Calculated properties

| crystal | space group | method | result |
|---|---|---|---|
| BaCuZn3 | Pm-3m | r2SCAN | unit cell volume 109.0 Å³; number of atoms in the cell 5 |
| HfTi2GeO8 | Imm2 | MACE-MPA-0 (machine-learned potential) | unit cell volume 262.7 Å³; number of formula units Z 2; volume per atom 10.95 Å³ |
| TaTe2 | C2/m | rev-vdW-DF2 | unit cell volume 316.3 Å³; number of atoms in the cell 12; volume per atom 26.36 Å³ |
| Y2SbTe | P4/mmm | r2SCAN+rVV10 | unit cell volume (4 atoms) 116.7 Å³ |
| La2Ag3Ga | Imm2 | r2SCAN | unit cell volume 304.2 Å³; number of formula units Z 2 |
| InAlGa2SbAs3 | Pmm2 | r2SCAN | unit cell volume (8 atoms) 205.9 Å³ |
| Ag7FeCr8Zr8S32 | Fmm2 | r2SCAN | unit cell volume 4572 Å³; number of atoms in the cell 224 |
| NaFeO2 | Pna2_1 | r2SCAN+U | unit cell volume 217.4 Å³; number of formula units Z 4 |